Computed values

P4/nmm PrSF(001) on I4/mmm Ba4Sb2O(001) by r2SCAN+rVV10 with HSE06 band edges (remark: 4f levels left out) => VBO (PrSF relative to Ba4Sb2O) -2.88 eV, CBO (PrSF relative to Ba4Sb2O) -1.76 eV
Nb2O5 [P2_12_12_1, #19], at 300 K by DFT (r2SCAN) => lattice contribution to the thermal conductivity parallel to a 3.3 W/m-K, b-direction phonon thermal conductivity kph 2.1 W/m-K, lattice part of the thermal conductivity along c 2.9 W/m-K [experimental value: Nb2O5 (amorphous): thermal conductivity 1.1 W/(m K) (film, 298 K, after heating to 500 C, picosecond thermoreflectance), thermal conductivity 1 W/(m K) (film, 298 K, before heating, picosecond thermoreflectance)]
NbAu2 [I4/mmm, #139] by DFT (r2SCAN) => Fermi-level DOS including spin-orbit effects 0.59 per eV per atom
rhombohedral CaUO4, at 600 K by DFT (r2SCAN) => 50% quantile of the κL-weighted phonon frequency distribution for a 100 nm grain size 107 cm-1, 90% quantile of the κL-weighted phonon frequency distribution for a 100 nm grain size 461 cm-1
YHg2(10-12) slab [P6/mmm, #191] by DFT (r2SCAN) => surface energy per unit area 0.90 J m⁻²
LiAg2SbSe4 [I-4, #82] by r2SCAN+rVV10 shifted to the HSE06 gap => calculated excess of the optical onset over the energy gap 0.09 eV, direct absorption edge (α = 10 μm⁻¹) 1.85 eV, α_dir(589 nm) 37 per μm, η_max of an ideal 0.5 μm thick solar cell (direct transitions only) 30.8 %
CsTa68S8 [P4/mmm, #123] by DFT (r2SCAN) => net spin moment 0.00 μB per atom
Ga7Al24CrN32 [Cm, #8] by DFT (r2SCAN) => formation energy from the elements -1.36 eV atom⁻¹